First-principles data

| crystal | space group | functional | result |
|---|---|---|---|
| Ga3 Mg3 Pd2 | Cmcm, orthorhombic | r²SCAN | unscreened Drude plasma energy 6.02 eV; smallest principal Drude plasma energy ħω_p 4.84 eV; energy of the lowest-lying plasmon 13.67 eV; plasmonic quality factor −ε1/ε2 at 633 nm 1.3; solar absorptance αs (opaque) 24 %; daylight transmittance of a 10 nm film 30 % |
| Ga2 Pt1 Ti2 | P4/mbm, tetragonal | r²SCAN | unscreened Drude plasma energy 2.23 eV; smallest principal Drude plasma energy ħω_p 1.89 eV; energy of the lowest-lying plasmon 17.03 eV; solar absorptance αs (opaque) 47 %; daylight transmittance of a 10 nm film 20 %; spectral extent of optical hyperbolicity 0.00 eV |
| Al16 Hf6 Pt7 | Fm-3m, cubic | r²SCAN | unscreened Drude plasma energy 2.85 eV; solar absorptance αs (opaque) 50 %; daylight transmittance of a 10 nm film 27 %; average imaginary part of the interband relative permittivity (800–2500 nm) 22 |
| Cu1 Ga12 Y4 | Im-3m, cubic | r²SCAN | unscreened Drude plasma energy 4.29 eV; energy of the lowest-lying plasmon 14.26 eV; plasmonic quality factor −ε1/ε2 at 633 nm 0.47; solar absorptance αs (opaque) 29 %; daylight transmittance of a 10 nm film 13 %; average imaginary part of the interband relative permittivity (800–2500 nm) 61 |
| Ca1 Co1 P1 Zn1 | P4/nmm, tetragonal | r²SCAN | unscreened Drude plasma energy 5.10 eV; smallest principal Drude plasma energy ħω_p 2.32 eV; energy of the lowest-lying plasmon 15.35 eV; plasmonic quality factor −ε1/ε2 at 633 nm 0.84; solar absorptance αs (opaque) 34 %; daylight transmittance of a 10 nm film 40 % |
| Bi1 Ca2 | P4/nmm, tetragonal | r²SCAN+rVV10 | unscreened Drude plasma energy 1.31 eV; smallest principal Drude plasma energy ħω_p 1.16 eV; energy of the lowest-lying plasmon 12.28 eV; interband threshold energy Eib 0.88 eV; solar absorptance αs (opaque) 65 %; daylight transmittance of a 10 nm film 43 % |
| Ga2 Ni1 Rh1 Y1 | P4/nmm, tetragonal | r²SCAN | unscreened Drude plasma energy 4.41 eV; smallest principal Drude plasma energy ħω_p 3.51 eV; energy of the lowest-lying plasmon 14.00 eV; plasmonic quality factor −ε1/ε2 at 633 nm 0.38; solar absorptance αs (opaque) 38 %; daylight transmittance of a 10 nm film 27 % |
| O8 Pd6 Sc1 | Fm-3m, cubic | r²SCAN | unscreened Drude plasma energy 1.48 eV; energy of the lowest-lying plasmon 9.23 eV; solar absorptance αs (opaque) 74 %; daylight transmittance of a 10 nm film 48 %; average imaginary part of the interband relative permittivity (800–2500 nm) 0.94 |